DFT results

[a fit to the RPA's screening (on r²SCAN's bands)] Si29C31 [Cm]: screening wave vector = 1.42 Å⁻¹
[a fit to the RPA's screening (on r²SCAN's bands)] B4 Be1 S7 [C2, monoclinic]: screening wave vector = 1.37 Å⁻¹